Computed values

r²SCAN predicts that Zr4N3 [P4/mmm] has a logarithmic mean energy of the phonons that couple in r2SCAN of 20.3 meV, a London penetration depth without defects in r2SCAN of 74 nm, a coherence length without defects of 13 nm, a spread of the superconducting gap over the Fermi surface in r2SCAN of 64 % and a product of λ and the phonons' mean square energy in r2SCAN of 1001 meV².
r²SCAN predicts that SrCa3Al3Si5 [P3m1] has a logarithmic mean energy of the phonons that couple in r2SCAN of 12.6 meV, a London penetration depth without defects in r2SCAN of 70 nm, a coherence length without defects in r2SCAN of 60 nm, a spread of the superconducting gap over the Fermi surface in r2SCAN of 62 % and a product of λ and the phonons' mean square energy in r2SCAN of 315 meV².